Computed values

[HSE] α-cristobalite germanium dioxide, (100) surface plane, GeO-terminated, with O beneath, from the bulk band edges: surface electron affinity = 4.50 eV
[r2SCAN+rVV10] C2/c Ta2O5(110) on I4/m Ga2Te5(100): work of separation per unit area = 0.36 J m⁻², shortest distance across the interface = 3.00 angstrom, dipole-induced potential shift at the interface = 1.03 eV
[r2SCAN+rVV10] La4GaTe2Se in P2/m, No. 10: number of 4p electrons per gallium atom in filled states = 2.3, occupied Ga 4p band centre relative to E_F = -0.80 eV, number of 5s electrons per tellurium atom in filled states = 1.6, occupied Te 5s band centre relative to E_F = -11.89 eV, number of 5p electrons per tellurium atom in filled states = 4.4, occupied Te 5p band centre relative to E_F = -3.59 eV
[r²SCAN] MgIn4SnS8 in R3m, No. 160: number of 5s electrons per indium atom in filled states = 0.9, occupied In 5s band centre relative to E_F = -7.51 eV, number of 5p electrons per indium atom in filled states = 1.5, number of 5s electrons per tin atom in filled states = 1.9, occupied Sn 5s band centre relative to E_F = -5.33 eV, number of 5p electrons per tin atom in filled states = 1.6
[r2SCAN+rVV10] C12H11NO2S in P-1: energy spacing of the two uppermost valence bands = 0.11 eV
[r2SCAN+rVV10] NiAl (110)/Re-terminated rhenium diboride-structured ReB2 (0001) interface: interface separation energy = 4.35 J m⁻², min(W_sep, 2γ_metal) = 4.00 J m⁻², contact angle θ = 0 °, interfacial separation = 2.18 angstrom
[r²SCAN] MnAl7Nb8O31F in P1, No. 1: bulk modulus = 179 GPa
[r²SCAN] Mg3TiAg4 in P4/mmm, No. 123, in the unit cell of Mg3ScAg4: average nearest-neighbor distance = 2.865 angstrom, average distance from the Ti site to its 8 nearest neighbors = 2.840 angstrom